| compound | symmetry | functional | remark | result |
|---|---|---|---|---|
| La2Pd4Ga3Si | P-4m2 | HISS | - | cell volume V 193.0 Å³; number of formula units Z 1 |
| Ni2AlB2 | Cmmm | DFT-PBEsol | - | unit cell volume (Z = 2) 90.87 Å³ |
| ScGa4N5 | I4/m | DFT-HSE06 | - | unit cell volume 195.5 Å³; number of formula units Z 2 |
| Nb$_{2}$W$_{2}$C$_{3}$ | I4/mmm, #139 | SevenNet-0 (machine-learned potential) | - | cell volume V (14 atoms) 172.1 Å³; volume per atom 12.30 Å³ |
| As2Te5 | Fdd2 | DFT (LDA) | - | volume of the unit cell 2008 Å³; number of atoms in the cell 56; volume per atom 35.86 Å³ |
| AgBGeO$_{4}$ | I$\bar{4}$, #82 | MACE-MPA-0+D3(BJ) (machine-learned potential) | - | volume of the conventional unit cell 171.0 Å³; number of formula units Z 2 |
| Hf$_{2}$SnTe$_{3}$H$_{6}$ | Cm, #8 | DFT-PBEsol | - | unit cell volume 344.6 Å³; number of atoms in the cell 24 |
| rhombohedral graphite (carbon) | R$\bar{3}$m, #166 | vdW-DF3-opt2 | - | cell volume V (hexagonal axes, 6 atoms) 51.93 Å³; volume per atom 8.655 Å³ |
| Th2TeSe | P4/mmm | DFT-r2SCAN | - | unit cell volume 106.9 Å³; number of atoms in the cell 4 |
| antimony(V) oxide (Sb$_{2}$O$_{5}$) | C2/c, #15 | MS2 | - | unit-cell volume (28 atoms) 327.3 Å³ |
| HfTe$_{2}$Se | P2$_{1}$/m, #11 | HSE06+D3(BJ) | - | unit cell volume 197.6 Å³; number of atoms in the cell 8; volume per atom 24.70 Å³ |
| Cu$_{2}$BiSbS$_{2}$F$_{4}$ | Amm2, #38 | vdW-DF-cx | doubtful: it relaxed to a cell whose proportions differ from the given one's by over 8% | cell volume 335.8 Å³; number of atoms in the cell 20 |
| Ba2Sn | I4/mmm | DFT-PBEsol | - | volume of the conventional unit cell 257.4 Å³; number of atoms in the cell 6 |
| Y$_{3}$CoGa$_{3}$Ge$_{2}$ | P$\bar{6}$2m, #189 | DFT-r2SCAN | - | unit cell volume 171.6 Å³; number of atoms in the cell 9 |
| HfNbN | Pmn2$_{1}$, #31 | DFT-HSE06 | - | volume of the unit cell (Z = 2) 85.10 Å³ |
| Cs$_{2}$NaGdH$_{2}$F$_{4}$ | P$\bar{3}$m1, #164 | DFT-r2SCAN | - | cell volume (30 atoms) 574.5 Å³ |
| IrSF | P3m1, #156 | optB86b-vdW | - | volume of the unit cell 46.49 Å³; number of atoms in the cell 3; volume per atom 15.50 Å³ |
| CaNi$_{2}$Sb$_{2}$ | P4/nmm, #129 | PET-OMat-S (machine-learned potential) | - | volume of the unit cell (10 atoms) 200.8 Å³; volume per atom 20.08 Å³ |
| CdIn$_{2}$GeAs$_{4}$ | I$\bar{4}$, #82 | rev-vdW-DF2 | - | volume of the conventional unit cell (Z = 2) 437.8 Å³ |
| LiC$_{2}$HO$_{2}$ | P$\bar{1}$, #2 | DFT-HSE06 | - | conventional cell volume (12 atoms) 120.4 Å³ |
| CaYAuTe$_{3}$ | Cmcm, #63 | PET-MAD-S 1.6 (machine-learned potential) | - | volume of the conventional unit cell (24 atoms) 701.8 Å³ |
| Rb$_{2}$PtC$_{2}$ | P$\bar{3}$m1, #164 | LAK | - | unit cell volume (Z = 1) 133.9 Å³ |
| lithium disulfide (LiS) | P$\bar{1}$, #2 | AM05 | - | unit cell volume 71.09 Å³; number of atoms in the cell 4 |
| VNi2Ga | I4/mmm | DFT-PBEsol | - | unit cell volume (8 atoms) 93.73 Å³ |